Computed values

Compound  Symmetry  Method  Average volume of lanthanum atoms by Bader partitioning [Å^3]  Average volume of nickel atoms by Bader partitioning [Å^3]  Average volume of palladium atoms by Bader partitioning [Å^3]  Average volume of boron atoms by Bader partitioning [Å^3]
LaNi₃PdB  P6/mmm, #191  r2SCAN  19.3  12.6  17.8  7.8